Crystal	Symmetry	Theory	Unit cell volume [Å³]	Number of atoms in the cell
Pd6Co3Fe2V	P4/mmm	r2SCAN	319.7	24